First-principles data

1. MnNi2Pt in Pmm2, No. 25: DFT-PBEsol volume of the conventional unit cell 49.19 Å³, number of atoms in the cell 4
2. CdCs2Te2 in Ibam, No. 72: r2SCAN+rVV10 cell volume (Z = 4) 897.4 Å³
3. C15 NbCr2 in Fd-3m: DFT (r2SCAN) unit cell volume 330.5 Å³, number of atoms in the cell 24
4. Ta6BSi2 in P-62m: PET-OMAD-S (machine-learned potential) unit cell volume (9 atoms) 136.2 Å³
5. HfInIrMg in F-43m, No. 216: MACE-MPA-0+D3(BJ) (machine-learned potential) unit cell volume 277.9 Å³, number of formula units Z 4
6. BiTe in Fm-3m, No. 225: RPBE unit cell volume 281.7 Å³, number of atoms in the cell 8
7. Al2Au2MgSr in P-3m1, No. 164: SevenNet-0 (machine-learned potential) unit cell volume (6 atoms) 133.3 Å³
8. InO3Sc in R-3c, No. 167: DFT-PBEsol cell volume V (hexagonal axes) 367.8 Å³, number of atoms in the cell 30, volume per atom 12.26 Å³